Simulation summary

W$_3$Ta$_2$ [Fmmm]; EAM (force field); conventional cell volume: 331.5 Å³; number of atoms in the cell: 20
AgCrSc$_2$ [P4/mmm]; PBEsol; volume of the unit cell (4 atoms): 72.20 Å³
Al2Ga2SbAs3 [Pmm2]; LDA; conventional cell volume: 189.5 Å³; number of formula units Z: 1
GaCo$_2$Ta [Fm$\bar{3}$m]; MACE-MPA-0 (machine-learned potential); unit-cell volume: 208.0 Å³; number of formula units Z: 4
MnCoPt2 [Pmmm]; PBEsol; unit-cell volume (Z = 1): 53.29 Å³
BiAuAg$_2$ [F$\bar{4}$3m]; PBE; cell volume: 339.8 Å³; number of formula units Z: 4
YSiO [R$\bar{3}$m]; PBEsol; cell volume V (hexagonal axes): 302.7 Å³; number of formula units Z: 6
NiWP [P$\bar{6}$2m]; PBEsol; unit cell volume (9 atoms): 108.5 Å³
Al$_3$Fe$_2$Si [Fd$\bar{3}$m]; r2SCAN; cell volume V (Z = 16): 1235 Å³
simple cubic Bi [Pm$\bar{3}$m]; PBE; unit cell volume (1 atom): 35.13 Å³
IrLi$_2$I$_6$ [P$\bar{3}$1m]; r2SCAN+D3(BJ); volume of the conventional unit cell: 280.7 Å³; number of atoms in the cell: 9
alpha-La$_2$S$_3$; r2SCAN+rVV10; unit cell volume (Z = 4): 498.8 Å³
Mg2InBi [Pmmn]; r2SCAN; cell volume V (8 atoms): 200.8 Å³
VCa$_5$O$_6$ [C2/m]; r2SCANh (remark: not the ground state); unit-cell volume (Z = 2): 311.5 Å³
Cu$_4$MnZr [F$\bar{4}$3m]; PET-OMat-S (machine-learned potential); unit cell volume (24 atoms): 333.5 Å³
ordered Ba$_{0.25}$Sr$_{0.75}$O [Amm2]; AM05; conventional cell volume: 377.6 Å³; number of atoms in the cell: 16
InZr$_3$N [Cmcm]; r2SCAN; conventional cell volume (Z = 4): 370.8 Å³
CuAu-ordered Ga2PAs [P-4m2]; r2SCAN+rVV10; unit-cell volume: 85.23 Å³; number of formula units Z: 1
Al$_5$GaAsP$_5$ [Cm]; PET-OMat-S (machine-learned potential); volume of the unit cell (24 atoms): 404.7 Å³
PbGe$_7$ [P3m1]; GFN1-xTB (tight binding); unit-cell volume: 209.5 Å³; number of formula units Z: 1; volume per atom: 26.18 Å³
ordered Sn$_{0.5}$Ge$_{0.25}$Si$_{0.25}$ [C2]; GFN1-xTB (tight binding); unit-cell volume (16 atoms): 439.2 Å³
antifluorite Mg$_2$Ge; PBEsol; cell volume V: 257.2 Å³; number of atoms in the cell: 12
VTi$_2$HfS$_8$ [P2/m]; PBEsol; unit cell volume: 219.8 Å³; number of atoms in the cell: 12; volume per atom: 18.32 Å³
Mo$_5$Ta [P2/m]; r2SCAN-L; unit cell volume (6 atoms): 96.90 Å³
RhCu$_3$Y$_2$B$_4$C$_2$ [C222]; r2SCAN; volume of the conventional unit cell (24 atoms): 280.2 Å³
Sr2Zn12Al5 [R-3m]; r2SCAN; cell volume V (hexagonal axes): 969.0 Å³; number of formula units Z: 3
Pb2Si4C3Ge3 [P3m1]; optB88-vdW; conventional cell volume (12 atoms): 225.9 Å³
Bi$_2$CoMnV$_2$ [R3m]; PBE; unit cell volume (hexagonal axes): 318.3 Å³; number of atoms in the cell: 18
HgVSc [I4mm]; PBEsol (remark: not the ground state); cell volume V: 109.5 Å³; number of atoms in the cell: 6
Zn$_2$Pb$_2$S$_3$Te [R3m]; LDA; unit cell volume (hexagonal axes): 621.1 Å³; number of formula units Z: 3
InTi$_2$N$_3$ [P$\bar{3}$m1]; PBEsol; unit-cell volume (Z = 1): 62.24 Å³; volume per atom: 10.37 Å³
YCaSe$_4$ [P4mm]; optB86b-vdW; cell volume: 138.6 Å³; number of atoms in the cell: 6